According to DFT-r2SCAN, Ni5AlB2 (space group Immm) has an energy above hull of 86 meV/atom, a cohesive energy of 5.22 eV/atom, a states at Fermi level of 0.42 per eV per atom, an unenhanced Sommerfeld coefficient of 7.92 mJ/(mol K²) and a density of 7.13 g/cm³.
At the DFT-r2SCAN level, AcPt2Pb (space group Pmma, No. 51) shows an energy above hull of 0.0 meV/atom, a cohesive energy of 5.32 eV/atom, a states at Fermi level of 0.35 per eV per atom, an unenhanced Sommerfeld coefficient of 3.28 mJ/(mol K²), a density of 13.89 g/cm³ and a formation energy with spin-orbit coupling of -0.855 eV/atom.
According to DFT-r2SCAN, UMnAl2 (space group Cmcm, No. 63) has an energy above hull of 0.0 meV/atom, a cohesive energy of 4.25 eV/atom, a states at Fermi level of 0.87 per eV per atom, an unenhanced Sommerfeld coefficient of 8.20 mJ/(mol K²), a density of 8.37 g/cm³ and a formation energy with spin-orbit coupling of -0.287 eV/atom.
According to DFT-r2SCAN, BaSrAl2Si2 (space group P-3m1, No. 164) has an energy above hull of 1 meV/atom, a cohesive energy of 3.86 eV/atom, a states at Fermi level of 0.42 per eV per atom, an unenhanced Sommerfeld coefficient of 5.94 mJ/(mol K²) and a density of 3.51 g/cm³.